We ran r2SCAN+U on triclinic Ba4 Ca1 Fe6 La1 O16 in P1, no. 1 and found that its formation enthalpy is -2.38 eV per atom.
When monoclinic Ba2 Ga1 In2 in C2/m, no. 12 is calculated with DFT-r2SCAN, the formation enthalpy is -0.55 eV per atom.